MgNiAl [No. 74]
functional: r2SCAN
magnesium electric field gradient (V<sub>zz</sub>): -0.56 ×10²¹ V/m²
asymmetry parameter of the electric field gradient at Mg: 0.19
Mg quadrupolar coupling constant C<sub>Q</sub> (absolute value): 2.67 MHz
highest nuclear quadrupole resonance frequency of magnesium: 0.797 MHz
nickel electric field gradient (V<sub>zz</sub>): -3.65 ×10²¹ V/m²
asymmetry parameter of the electric field gradient at Ni: 0.26

hexagonal Ru(10-10) deposited on cubic C(111), coincidence cell 3
functional: r2SCAN+rVV10
closest atomic contact across the interface: 2.03 Å

PrIr3B2 [P6/mmm]
functional: PBEsol
non-f band gap (PBEsol, valence from the Hubbard-I limit): 0.0 eV

PuI<sub>2</sub>F [No. 160]
functional: r2SCAN+rVV10
fluorine electric field gradient (V<sub>zz</sub>): -6.78 ×10²¹ V/m²
asymmetry parameter of the electric field gradient at F: 0.00

spinel CuV<sub>2</sub>S<sub>4</sub>
functional: HSEsol
theoretical band gap: 0.0 eV
expt.: band gap 0 eV (spinel, a metal, no gap)

Cd<sub>6</sub>S<sub>5</sub>Te [No. 146], uniaxially strained by +1% along [1-100]
functional: HSE06
theoretical band gap: 1.9 eV

BaPd<sub>2</sub>O<sub>4</sub> [No. 88]
functional: r2SCAN
normalized volume derivative of the magnetic moment, (V/M)(dM/dV): 0.25
K: 90.5 GPa

Ca<sub>2</sub>NiCoSi<sub>4</sub>O<sub>12</sub> [No. 5]
functional: r2SCAN+U
phonon contribution to the Helmholtz free energy (T = 50 K): 86 meV/atom
phonon contribution to the Helmholtz free energy (T = 100 K): 85 meV/atom
phonon contribution to the Helmholtz free energy (T = 200 K): 79 meV/atom
phonon contribution to the Helmholtz free energy (T = 298 K): 66 meV/atom
phonon contribution to the Helmholtz free energy (T = 600 K): -5 meV/atom
phonon contribution to the Helmholtz free energy (T = 1000 K): -152 meV/atom

C28H34N8O8S2 [P-1]
functional: r2SCAN+rVV10
number of electrons in occupied 2p states per N atom: 3.9
mean energy of the filled nitrogen 2p states measured from the valence band edge: -5.25 eV
number of electrons in occupied 3p states per S atom: 1.4
mean energy of the filled sulfur 3p states measured from the valence band edge: -6.94 eV

Y5Rh2Pd [I4/mcm]
functional: r2SCAN
average volume per atom: 24 Å3/atom

Sc<sub>3</sub>RuCu<sub>2</sub> [No. 65]
functional: r2SCAN
number of electrons in occupied 3d states per Sc atom: 1.9
Sc 3d-band center vs. E<sub>F</sub> (occupied states): -2.02 eV
number of electrons in occupied 4d states per Ru atom: 7.6
Ru 4d-band center vs. E<sub>F</sub> (occupied states): -2.16 eV
number of electrons in occupied 3d states per Cu atom: 9.7
Cu 3d-band center vs. E<sub>F</sub> (occupied states): -3.34 eV

Tm<sub>2</sub>(CO<sub>3</sub>)<sub>3</sub> [No. 199]
functional: r2SCAN
CBM effective mass: 4.30 m_e

R-3m NaInS2(10-14) on Fm-3m Mg2Ge(111)
functional: r2SCAN+rVV10 with HSE06 band edges
valence-band edge of NaInS<sub>2</sub> above that of Mg<sub>2</sub>Ge: -2.41 eV
conduction-band edge of NaInS<sub>2</sub> above that of Mg<sub>2</sub>Ge: -0.02 eV

ZrNbSn<sub>2</sub>Sb<sub>2</sub> [No. 99], fixed ZrNbGe<sub>2</sub>Sb<sub>2</sub> cell
functional: PET-OMat-S (machine-learned potential)
lowest optical phonon frequency at Γ (imaginary shown as negative): 92.20 1/cm

WS2 on WSTe
functional: r2SCAN+rVV10 with HSE06 band edges
remark: this method failed a lab check: barrier for holes
valence-band edge of WSTe above that of WS<sub>2</sub>: 1.18 eV

bismuth titanate [No. 220]
functional: r2SCAN
enthalpy of formation: -2.3 eV per atom

ZnAlSbTe [No. 160], Si incorporated on the Al sublattice
functional: r2SCAN+rVV10 with HSE06 band edges
(+/0) level relative to the valence band maximum: 1.57 eV
(+/0) level's depth below the conduction band minimum: 0.47 eV
(0/-) level relative to the valence band maximum: 1.58 eV
(0/-) level's depth below the conduction band minimum: 0.47 eV

ScAlN<sub>2</sub> [No. 160], under biaxial strain of -3% in the (11-20) plane
functional: LAK
theoretical band gap: 3.6 eV

D022-Mn<sub>3</sub>Ga [No. 139], uniaxially strained by +2% along [001]
functional: PBEsol
average volume per atom: 12 Å3/atom

cubic zirconium oxysulfide, Zr vacancy
functional: r2SCAN with HSE06 band edges
luminescence band width at 300 K for capture of an electron by the defect with charge -3: 0.45 eV

Rh2TiIn [Fm-3m]
functional: r2SCAN
ħω_p (intraband, unscreened): 3.61 eV
lowest plasmon energy: 6.89 eV
solar absorptance of an opaque sample: 50 %
VLT (10 nm film): 26 %
interband ε<sub>2</sub> averaged over 800–2500 nm: 21

CaCdF4 [P4/mmm]
functional: HSE06
theoretical band gap: 6.4 eV

Cs2NpBr8 [C2/m]
functional: r2SCAN+rVV10
average volume per atom: 43 Å3/atom

MgAs2I8 [P-1]
functional: r2SCAN+rVV10
E_above_hull: 17 meV/atom
E<sub>coh</sub>: 2.24 eV per atom
density: 4.87 g/cm3
ΔE<sub>f</sub> with SOC: -0.450 eV per atom